| Formula | Space group | Case | Theory | Result |
|---|---|---|---|---|
| RhNb | - | (001) thin film, ≈11 Å thick, Nb → Ta substitution at the outermost Nb sites | hybrid DFT (HSE06) | electron work function 4.52 eV |
| AuCeI$_{5}$ | C2/c | - | r2SCAN+rVV10 | average atomic basin volume of cerium from Bader analysis 20.0 Å3; average atomic basin volume of gold from Bader analysis 29.3 Å3; average atomic basin volume of iodine from Bader analysis 47.9 Å3 |
| NbAs | I41md | -1% biaxial strain in the (110) plane | DFT (r2SCAN) | lowest optical-branch frequency at the BZ center (negative for an imaginary mode) 150.0 cm-1 |
| Zn$_{2}$PtCr | Fm$\bar{3}$m | - | DFT (r2SCAN) | dip position in the reflection spectrum 500 nm; dip reflectance 47 % |